Calculated properties

Calculations on ZrTi2S (#63) with r²SCAN yield an elastic stiffness C44 of 75.0 GPa, an elastic stiffness C55 of 100 GPa and an elastic stiffness C66 of 95.0 GPa.
Calculations on Ag2In2GeS6 (#9) with r2SCAN+rVV10 yield a ρ_calc of 4.67 g/cm^3, an energy relative to competing phases of -1 meV atom⁻¹ and a cohesive energy of 3.63 eV/atom. Measurements on it find a density of 4.653 g/cm³ (monoclinic, calculated from X-ray cell).